When the (10-11) facet of hexagonal Ni3Cu (P-6m2) (top layer Cu, then Ni) is calculated with DFT-r2SCAN, the WF is 4.75 eV.

We ran DFT-r2SCAN on the (10-10) facet of hexagonal MgRuAs (P-62m) (11.6 Å thick) and found that its WF is 4.21 eV.

We ran DFT-r2SCAN on the (001) facet of orthorhombic SrMg4Pd (Pmma) (top layer Sr, then 2 Mg) and found that its WF is 2.72 eV.

We ran DFT (LDA) on the (11-20) surface of UPt (R-3m) (5.7 Å film) and found that its WF is 3.90 eV.

When the (100) facet of orthorhombic Sc3IrAg2 (Cmmm) (top layer Sc3IrAg2, then Sc3IrAg2) is calculated with DFT-r2SCAN, the WF is 3.58 eV.

When the (100) facet of monoclinic Ir3Zn7 (C2/m) (13.3 Å thick) is calculated with DFT-HSE06, the WF is 4.73 eV.

When the (010) surface of CaNiIn4 (Cmcm) (ending in In over Ca) is calculated with DFT-r2SCAN, the WF is 3.93 eV.

We ran DFT-r2SCAN on the (301) facet of tetragonal ScNi4As2 (P4_2/mnm) (NM calculation) and found that its WF is 4.32 eV.

When the (201) facet of orthorhombic OsAlSb (Cmce) is calculated with r2SCAN+rVV10, the WF is 4.36 eV.

When the (010) facet of orthorhombic Ba2PtAuAl4 (Amm2) (8.5 Å thick) is calculated with DFT-PBEsol, the WF is 3.74 eV.

We ran vdW-DF-cx on the (100) facet of tetragonal TiSiSb (P4/nmm) (7.2 Å thick) and found that its WF is 4.10 eV.

When the (100) facet of tetragonal Pd5ZnSe (P4/mmm) (top layer a half-occupied layer of Pd2Zn, then Pd3Se) is calculated with DFT-r2SCAN, the WF is 4.75 eV.

We ran DFT-r2SCAN on the (032) facet of triclinic Fe13Si2 (P-1) and found that its WF is 4.74 eV.

When the (001) facet of monoclinic RhSbP (P2_1/c) (top layer Sb, then P) is calculated with DFT-r2SCAN, the WF is 4.80 eV.

In the lab, the (10-10) surface of Re (P63/mmc) shows a work function of 5.1 eV ((10-10) face, textured ribbon). We ran DFT-r2SCAN on the (10-10) facet of hexagonal close-packed Re (top layer Re, then Re) and found that its WF is 4.70 eV.

When the (110) facet of orthorhombic MgPdAu6 (Fmmm) (7.0 Å thick) is calculated with DFT-r2SCAN, the WF is 4.99 eV.